First-principles data

hexagonal CaBaAs₂ (No. 187); r²SCAN+SOC (remark: The undoped crystal's own electrons and holes change the coefficient by 10 μV/K or more up to 10¹⁸ per cm³ at 300 K, up to 10¹⁹ at 600 K and up to 10²⁰ at 900 K, and the second set's often at heavier doping and lower temperature too. Those values, of which some even have their sign reversed, hang on the gap, and on giving electrons and holes the same relaxation time. r2SCAN usually makes a gap too narrow. HSE06 gives these bands a gap of 0.44 eV); S (undoped, 300 K) -183 uV/K; S (undoped, 600 K) -137 uV/K; S (undoped, 900 K) -128 uV/K
orthorhombic Bi₂SeS₂ (No. 71); HSE06+SOC; Seebeck coefficient along a at zero doping and T = 300 K -176 uV/K; Seebeck coefficient along a at zero doping and T = 600 K -235 uV/K; Seebeck coefficient along a at zero doping and T = 900 K -226 uV/K; Seebeck coefficient S_b of the undoped material at room temperature 112 uV/K; Seebeck coefficient S_b of the undoped material at 600 K 81 uV/K; Seebeck coefficient S_b of the undoped material at 900 K 55 uV/K
rhombohedral Au₃Rb₃Sb₂ (No. 166); r²SCAN+SOC (remark: The undoped crystal's own electrons and holes change the coefficient by 10 μV/K or more up to 10¹⁸ per cm³ at 900 K, and the second set's often at heavier doping and lower temperature too. Those values hang on the gap, and on giving electrons and holes the same relaxation time. r2SCAN usually makes a gap too narrow. HSE06 gives these bands a gap of 1.46 eV); Seebeck coefficient along a at zero doping and T = 900 K -475 uV/K; intrinsic c-axis thermopower at 900 K 312 uV/K
α-Al₂BaGe₂; HSE06+SOC; intrinsic c-axis thermopower at room temperature 39 uV/K; intrinsic c-axis thermopower at 600 K 45 uV/K; intrinsic c-axis thermopower at 900 K 48 uV/K
HgCdTe2 (I-42d); HSE06+SOC; Seebeck coefficient along a at zero doping and T = 300 K -630 uV/K; Seebeck coefficient along a at zero doping and T = 600 K -306 uV/K; Seebeck coefficient along a at zero doping and T = 900 K -200 uV/K; intrinsic c-axis thermopower at room temperature -629 uV/K; intrinsic c-axis thermopower at 600 K -305 uV/K; intrinsic c-axis thermopower at 900 K -199 uV/K
monoclinic AsSeS (No. 12); HSE06+SOC; intrinsic Seebeck coefficient along the direction of highest electrical conductivity at 600 K -613 uV/K; intrinsic Seebeck coefficient along the direction of highest electrical conductivity at 900 K -452 uV/K; thermopower S at 600 K (undoped, direction of second-highest electrical conductivity) 563 uV/K; thermopower S at 900 K (undoped, direction of second-highest electrical conductivity) 440 uV/K; undoped Seebeck coefficient along the third-best conducting direction at 600 K 312 uV/K; undoped Seebeck coefficient along the third-best conducting direction at 900 K 252 uV/K
monoclinic Ca₂N₂F (No. 15); r²SCAN+SOC (remark: The undoped crystal's own electrons and holes change the coefficient by 10 μV/K or more up to 10²¹ per cm³ at 300 K, up to 10²¹ at 600 K and up to 10²¹ at 900 K, and the second set's often at heavier doping and lower temperature too. Those values, of which some even have their sign reversed, hang on the overlap, and on giving electrons and holes the same relaxation time. r2SCAN can close a real gap. HSE06 gives these bands no gap); intrinsic Seebeck coefficient along the direction of highest electrical conductivity at room temperature 0 uV/K; intrinsic Seebeck coefficient along the direction of highest electrical conductivity at 600 K -1 uV/K; intrinsic Seebeck coefficient along the direction of highest electrical conductivity at 900 K -2 uV/K; thermopower S at room temperature (undoped, direction of second-highest electrical conductivity) -1 uV/K; thermopower S at 600 K (undoped, direction of second-highest electrical conductivity) -3 uV/K; thermopower S at 900 K (undoped, direction of second-highest electrical conductivity) -4 uV/K
tetragonal Cu₂S (No. 96); r²SCAN+SOC (remark: The undoped crystal's own electrons and holes change the coefficient by 10 μV/K or more up to 10¹⁹ per cm³ at 900 K, and the second set's often at heavier doping and lower temperature too. Those values, of which some even have their sign reversed, hang on the gap, and on giving electrons and holes the same relaxation time. r2SCAN usually makes a gap too narrow); S (undoped, 600 K) -556 uV/K; S (undoped, 900 K) -384 uV/K
NdTe2 (P4/nmm); r²SCAN+SOC (remark: The undoped crystal's own electrons and holes change the coefficient by 10 μV/K or more up to 10²⁰ per cm³ at 300 K, up to 10²¹ at 600 K and up to 10²¹ at 900 K, and the second set's often at heavier doping and lower temperature too. Those values, of which some even have their sign reversed, hang on the overlap, and on giving electrons and holes the same relaxation time. r2SCAN can close a real gap); Seebeck coefficient along a at zero doping and T = 300 K 1 uV/K; Seebeck coefficient along a at zero doping and T = 600 K 2 uV/K; Seebeck coefficient along a at zero doping and T = 900 K 1 uV/K; intrinsic c-axis thermopower at room temperature -18 uV/K; intrinsic c-axis thermopower at 600 K -38 uV/K; intrinsic c-axis thermopower at 900 K -51 uV/K
orthorhombic La₅B₄N₉ (No. 57); r²SCAN+SOC; Seebeck coefficient along a at zero doping and T = 900 K -376 uV/K; Seebeck coefficient S_b of the undoped material at 900 K -770 uV/K; intrinsic c-axis thermopower at 900 K -236 uV/K
monoclinic La₄N₂Se₂S (No. 12); HSE06+SOC; intrinsic Seebeck coefficient along the direction of highest electrical conductivity at 900 K -837 uV/K; thermopower S at 900 K (undoped, direction of second-highest electrical conductivity) 971 uV/K; undoped Seebeck coefficient along the third-best conducting direction at 900 K 209 uV/K
monoclinic Cu₅YBa₂S₆ (No. 12); HSE06+SOC; S (undoped, 900 K) -364 uV/K
trigonal Cu₂ZrP₂ (No. 164); r²SCAN+SOC (remark: The undoped crystal's own electrons and holes change the coefficient by 10 μV/K or more up to 10²¹ per cm³ at 300 K, up to 10²¹ at 600 K and up to 10²¹ at 900 K, and the second set's often at heavier doping and lower temperature too. Those values, of which some even have their sign reversed, hang on the overlap, and on giving electrons and holes the same relaxation time. r2SCAN can close a real gap. HSE06 gives these bands no gap); S (undoped, 300 K) -2 uV/K; S (undoped, 600 K) -3 uV/K; S (undoped, 900 K) -3 uV/K
orthorhombic GeO (No. 31); HSE06+SOC; S (undoped, 900 K) -54 uV/K
trigonal ZnCuYAs₂ (No. 156); HSE06+SOC; Seebeck coefficient along a at zero doping and T = 300 K 204 uV/K; Seebeck coefficient along a at zero doping and T = 600 K 50 uV/K; Seebeck coefficient along a at zero doping and T = 900 K 1 uV/K; intrinsic c-axis thermopower at room temperature -106 uV/K; intrinsic c-axis thermopower at 600 K 48 uV/K; intrinsic c-axis thermopower at 900 K 116 uV/K
rhombohedral Ge₂SeS (No. 160); HSE06+SOC; S (undoped, 600 K) -107 uV/K; S (undoped, 900 K) -83 uV/K